LaGaN (R-3m); r2SCAN; unit-cell volume (hexagonal axes): 347.0 Å³; number of formula units Z: 6; volume per atom: 19.28 Å³
Ca₃AgGa₃Sn₂ (P6̄2m); r2SCAN; unit-cell volume (Z = 1): 211.3 Å³
NaYbS2 (R-3m); rVV10; unit-cell volume (hexagonal axes): 267.8 Å³; number of atoms in the cell: 12
Sc5Ru (P-1); PET-OMat-S (machine-learned potential); unit-cell volume (Z = 1): 132.7 Å³
ordered Ta₀.₂₅Nb₀.₇₅C (P6̄m2); CHGNet 0.3.0 (machine-learned potential); unit-cell volume (8 atoms): 107.2 Å³
Ca₉Ge₂S₈ (P2₁/m); r2SCAN; unit-cell volume: 1773 Å³; number of atoms in the cell: 76; volume per atom: 23.33 Å³
TaCrN₂ (P6̄); PBEsol; unit-cell volume (12 atoms): 120.9 Å³; volume per atom: 10.08 Å³
HfZr₂Ni₃PdAs₄ (Pm); r2SCAN; unit-cell volume: 183.3 Å³; number of formula units Z: 1
TmSeF (Pnma); r2SCAN; unit-cell volume: 244.4 Å³; number of formula units Z: 4; volume per atom: 20.37 Å³
NaCuO₂ (sodium cuprate(III)) (C2/m); r2SCAN; unit-cell volume: 91.04 Å³; number of formula units Z: 2
SrMg₂SbBi (Cm); PET-OMat-S (machine-learned potential); unit-cell volume: 317.6 Å³; number of formula units Z: 2; volume per atom: 31.76 Å³
BeMg₂O₃ (Imm2); r2SCAN+rVV10; unit-cell volume: 119.6 Å³; number of formula units Z: 2
WMo₂STe₄Se (Cm); r2SCAN+rVV10; unit-cell volume: 433.0 Å³; number of atoms in the cell: 18
GaAl₂Sb₃ (I4̄m2); LDA; unit-cell volume: 338.3 Å³; number of atoms in the cell: 12
Y₄Nb₃O₁₂(AsO₄) (C2); r2SCAN+rVV10; unit-cell volume (Z = 2): 581.8 Å³; volume per atom: 12.12 Å³
CuAlO₂ (copper aluminum dioxide) (P3m1); r2SCAN; unit-cell volume: 43.94 Å³; number of formula units Z: 1